| Formula | Case | Theory | Remark | Result |
|---|---|---|---|---|
| amorphous Ta0.9Hf0.1O2.45 on Ge | - | r²SCAN with hybrid band edges | a learned potential made the glass; this method failed its lab check | electron tunneling barrier 1.571 eV; hole tunneling barrier 3.436 eV |
| hexagonal boron nitride | substitutional aluminum on the boron site (Al_B) | r2SCAN | some electrons of Al_B(-2) may be the host's own | trap level Et − Ev (2-/0) 4.59 eV |